Computed values

With PET-OMAD-S (machine-learned potential), we obtain for cadmium selenide (#136) a unit cell volume (Z = 4) of 237.1 Å³.